When CsFeO₂ (C2/c, #15) is calculated with r2SCAN+U, the theoretical density is 4.33 g/cc and the energy relative to the most stable decomposition products is 130 meV atom⁻¹. When Na₂Sr(SO₄)₂ (R3̄m, #166) is calculated with r²SCAN, the theoretical density is 3.42 g/cc, the energy relative to the most stable decomposition products is 17 meV atom⁻¹ and the atomisation energy per atom is 4.67 eV/atom. We ran r2SCAN+D4 on P₄S₄ (R3m, #160) and found that its theoretical density is 1.97 g/cc and its energy relative to the most stable decomposition products is 63 meV atom⁻¹. Experiment gives P4S4 (α, C2/c) a density of 2.22 g/cm³ (290 K, monoclinic). We ran r²SCAN on NaHoTiO₄ (P4̄2₁m, #113) and found that its theoretical density is 5.75 g/cc and its energy relative to the most stable decomposition products is 13 meV atom⁻¹. When Ba₅O₃I₄ (Imm2, #44) is calculated with r2SCAN+rVV10, the theoretical density is 5.11 g/cc, the energy relative to the most stable decomposition products is 51 meV atom⁻¹ and the atomisation energy per atom is 4.64 eV/atom. We ran GGA-PBEsol on TiPd2 (I4/mmm) and found that its theoretical density is 9.678 g/cc, its mean nearest-neighbour distance is 2.653 Å, its lattice parameter along the a axis is 3.227 Å, its lattice parameter c is 8.592 Å and its ⟨d⟩ from the Pd site to its 8 NNs is 2.708 Å. As measured, it has a = 3.24, c = 8.48 Å (MoSi2 type). When HfV2Sn (Fm-3m) is calculated with r²SCAN, the theoretical density is 9.28 g/cc, the energy relative to the most stable decomposition products is -96 meV atom⁻¹ and the atomisation energy per atom is 5.07 eV/atom. When AgPb₃ (Pm3̄m, #221) is calculated with r²SCAN, the theoretical density is 10.97 g/cc, the atomisation energy per atom is 2.73 eV/atom and the electronic density of states at the Fermi level N(EF) is 0.55 per eV per atom. When K₃NbWO₇ (Cmc2₁, #36) is calculated with r2SCAN+rVV10, the theoretical density is 5.00 g/cc, the energy relative to the most stable decomposition products is 21 meV atom⁻¹ and the atomisation energy per atom is 5.71 eV/atom. When CrAs₂O₇ (P1̄, #2) is calculated with r2SCAN+U, the theoretical density is 3.90 g/cc and the energy relative to the most stable decomposition products is 19 meV atom⁻¹. When Au3Zn (P4/mbm) is calculated with r²SCAN, the theoretical density is 16.27 g/cc, the energy relative to the most stable decomposition products is 24 meV atom⁻¹, the atomisation energy per atom is 3.06 eV/atom and the electronic density of states at the Fermi level N(EF) is 0.27 per eV per atom. We ran r2SCAN+rVV10 on Bi₂PdO₄ (P4/ncc, #130) and found that its theoretical density is 9.01 g/cc, its energy relative to the most stable decomposition products is -11 meV atom⁻¹ and its atomisation energy per atom is 4.14 eV/atom. As measured, Bi2PdO4 (P4/ncc) has a density of 8.937 g/cm³ (tetragonal, Bi2CuO4 type, X-ray density, X-ray diffraction). When RhPtAg₂Cd₄ (P4/mmm, #123) is calculated with r²SCAN, the theoretical density is 11.42 g/cc, the energy relative to the most stable decomposition products is 29 meV atom⁻¹, the atomisation energy per atom is 2.83 eV/atom and the electronic density of states at the Fermi level N(EF) is 0.41 per eV per atom. We ran r²SCAN on LuZr4Tl3 (I4/mcm) and found that its theoretical density is 10.13 g/cc, its energy relative to the most stable decomposition products is 59 meV atom⁻¹, its atomisation energy per atom is 4.34 eV/atom and its electronic density of states at the Fermi level N(EF) is 0.46 per eV per atom. When Rb₂PbPdF₆ (Fm3̄m, #225) is calculated with r²SCAN, the theoretical density is 5.28 g/cc and the atomisation energy per atom is 3.75 eV/atom. We ran GGA-PBEsol on Mg13TlPb5 (P3m1) and found that its theoretical density is 5.27 g/cc and its electronic density of states at the Fermi level N(EF) is 0.22 per eV per atom. When RbCuF₄ (P6̄2m, #189) is calculated with r²SCAN, the theoretical density is 4.11 g/cc, the energy relative to the most stable decomposition products is -16 meV atom⁻¹ and the atomisation energy per atom is 3.56 eV/atom. We ran r²SCAN on Na₂Ni₃S₄ (P1, #1) and found that its theoretical density is 3.63 g/cc, its energy relative to the most stable decomposition products is 88 meV atom⁻¹ and its atomisation energy per atom is 3.77 eV/atom. We ran GGA-PBE on CeZr2Si2H (P4/mmm) and found that its theoretical density is 5.81 g/cc, its energy relative to the most stable decomposition products is 72 meV atom⁻¹, its atomisation energy per atom is 5.39 eV/atom and its electronic density of states at the Fermi level N(EF) is 1.49 per eV per atom. We ran GGA-PBE on DyPdSn2 (Cmcm) and found that its theoretical density is 9.12 g/cc, its energy relative to the most stable decomposition products is 29 meV atom⁻¹ and its electronic density of states at the Fermi level N(EF) is 0.35 per eV per atom. When Ra₂Fe₂OSe₂F₂ (I4/mmm, #139) is calculated with r²SCAN, the theoretical density is 7.10 g/cc, the energy relative to the most stable decomposition products is 56 meV atom⁻¹ and the atomisation energy per atom is 4.66 eV/atom. When Au2Ge5Te6Se2 (P-3m1) is calculated with r²SCAN, the theoretical density is 7.28 g/cc, the atomisation energy per atom is 3.03 eV/atom and the electronic density of states at the Fermi level N(EF) is 0.49 per eV per atom. We ran r²SCAN on Ba₂FeReO₆ (P6̄m2, #187) and found that its theoretical density is 7.41 g/cc, its atomisation energy per atom is 5.67 eV/atom and its electronic density of states at the Fermi level N(EF) is 0.389 per eV per atom. When CsCuO (Cmcm, #63) is calculated with r²SCAN, the theoretical density is 4.51 g/cc, the energy relative to the most stable decomposition products is -57 meV atom⁻¹ and the atomisation energy per atom is 3.54 eV/atom. When ZnFe4GaO8 (R3m) is calculated with r2SCAN+U, the theoretical density is 5.39 g/cc and the energy relative to the most stable decomposition products is 36 meV atom⁻¹. When LaHTe (P-6m2) is calculated with r2SCAN+rVV10, the theoretical density is 6.50 g/cc, the energy relative to the most stable decomposition products is -109 meV atom⁻¹ and the atomisation energy per atom is 4.53 eV/atom. We ran r²SCAN on Sr₃Ti₂Nb₂O₁₂ (R3, #146) and found that its theoretical density is 5.00 g/cc, its energy relative to the most stable decomposition products is 36 meV atom⁻¹ and its atomisation energy per atom is 6.51 eV/atom. We ran r2SCANh on YPtAs (P6₃/mmc, #194) and found that its theoretical density is 9.92 g/cc. When CaCuSi (P6̄m2, #187) is calculated with r2SCAN+rVV10, the theoretical density is 3.68 g/cc, the energy relative to the most stable decomposition products is 22 meV atom⁻¹, the atomisation energy per atom is 4.14 eV/atom and the electronic density of states at the Fermi level N(EF) is 0.46 per eV per atom. We ran r²SCAN on NaSbN₂ (I4̄2d, #122) and found that its theoretical density is 4.66 g/cc and its atomisation energy per atom is 3.24 eV/atom. When Ni₆InSn (P6̄m2, #187) is calculated with r²SCAN, the theoretical density is 9.67 g/cc, the energy relative to the most stable decomposition products is 29 meV atom⁻¹, the atomisation energy per atom is 4.29 eV/atom and the electronic density of states at the Fermi level N(EF) is 0.79 per eV per atom. When Mg3Ti3C2O4 (P-3m1) is calculated with GGA-PBEsol, the theoretical density is 4.37 g/cc and the electronic density of states at the Fermi level N(EF) is 0.17 per eV per atom.